Computed values

Compound, Symmetry, Method, Remark, Result
monoclinic ReNa₃Br₂Cl₆, C2/m, r²SCAN+rVV10, -, volume of the unit cell (Z = 2) 623.0 Å³; volume per atom 25.96 Å³
orthorhombic Y₄La, Cmmm, PET-OMat-S (machine-learned potential), -, volume of the unit cell 335.7 Å³; number of formula units Z 2
orthorhombic perovskite yttrium indium oxide, -, DFT-HSE06, -, unit cell volume 257.6 Å³; number of atoms in the cell 20; volume per atom 12.88 Å³
monoclinic Al₂In₂As₂PSb, Cm, DFT-PBEsol, -, volume of the conventional unit cell 416.2 Å³; number of formula units Z 2; volume per atom 26.01 Å³
rhombohedral Sn₄ZnSb₅, R3m, r²SCAN+rVV10, -, volume of the conventional unit cell (hexagonal axes) 1047 Å³; number of formula units Z 3
tetragonal Pd₂Ti₄La, P4/nmm, DFT-r2SCAN, -, cell volume 271.2 Å³; number of atoms in the cell 14
tetragonal SnO₂ (stannic oxide), I4/m, rigid-ion Morse (force field), -, cell volume V (Z = 8) 361.2 Å³; volume per atom 15.05 Å³
Sr3Sc2TiO9, P-3m1, DFT-r2SCAN, -, conventional cell volume (15 atoms) 198.5 Å³
tetragonal ZnMg₃O₄, P4/mmm, RPBE, -, conventional cell volume (8 atoms) 81.29 Å³; volume per atom 10.16 Å³
monoclinic FeGa₃ (iron trigallide), P2/c, DFT-r2SCAN, -, cell volume 134.3 Å³; number of formula units Z 2; volume per atom 16.79 Å³
monoclinic In₃AlP₂Sb₂, Cm, OFR2, -, conventional cell volume 449.0 Å³; number of formula units Z 2
monoclinic Si (silicon), C2/m, DFT-r2SCAN, -, cell volume (16 atoms) 335.2 Å³; volume per atom 20.95 Å³
Cs2KRbTe2, P-4m2, MACE-MPA-0 (machine-learned potential), -, volume of the unit cell 326.2 Å³; number of formula units Z 1
MgPtO3, R3c, optB86b-vdW, -, "cell volume V (hexagonal axes, 30 atoms) 319.6 Å³"
monoclinic Al₂Li₂Se₃S, C2, PET-MAD-S 1.6 (machine-learned potential), -, conventional cell volume 357.5 Å³; number of atoms in the cell 16
orthorhombic Be₄NbTa, Immm, DFT-r2SCAN, -, volume of the unit cell 137.8 Å³; number of formula units Z 2
orthorhombic Ir₂RhW₂B₅, Imm2, DFT-r2SCAN, -, unit cell volume (20 atoms) 211.6 Å³
hexagonal LiFeO₂ (lithium iron(III) oxide), P6₃mc, DFT-PBE, not the ground state, unit-cell volume (Z = 2) 75.08 Å³; volume per atom 9.386 Å³
monoclinic ZnLi₄TeO₆, C2, DFT-r2SCAN, -, conventional cell volume 222.7 Å³; number of formula units Z 2; volume per atom 9.280 Å³
CaAuZn2Ge, I4mm, TM, -, unit cell volume 187.5 Å³; number of formula units Z 2
tetragonal potassium niobium oxide, -, DFT-r2SCAN, -, conventional cell volume 64.91 Å³; number of atoms in the cell 5
trigonal InZnKCl₆, P312, SevenNet-0 (machine-learned potential), -, unit cell volume 262.0 Å³; number of formula units Z 1
cubic GaMoRu₂, Fm3̄m, DFT-r2SCAN, -, unit-cell volume 226.4 Å³; number of formula units Z 4
orthorhombic GeO₂ (germania), Ama2, DFT-r2SCAN, -, conventional cell volume 391.0 Å³; number of formula units Z 8; volume per atom 16.29 Å³
rhombohedral CdZn₃Mg₄Te₈, R3m, DFT-PBEsol, -, unit-cell volume (hexagonal axes) 1505 Å³; number of atoms in the cell 48
La2Mn2Br, P63/mmc, DFT-r2SCAN, -, unit cell volume 273.6 Å³; number of atoms in the cell 10; volume per atom 27.36 Å³
ammonium chloride phase III, -, DFT-r2SCAN, -, unit cell volume 56.28 Å³; number of atoms in the cell 6
hexagonal ReZnN₂, P6₃/mmc, DFT-r2SCAN, -, conventional cell volume 84.39 Å³; number of formula units Z 2
orthorhombic PtPdCs₄H₄, Cmmm, vdW-DF3-opt2, -, volume of the conventional unit cell 508.7 Å³; number of atoms in the cell 20
orthorhombic InKBr₂, Cmcm, r²SCAN+rVV10, -, unit cell volume (16 atoms) 531.4 Å³
gamma-silicon nitride, -, DFT-PBEsol, -, unit cell volume (Z = 8) 464.7 Å³
monoclinic AlSeBr₇, Pc, r²SCAN+rVV10, -, unit cell volume 602.1 Å³; number of atoms in the cell 18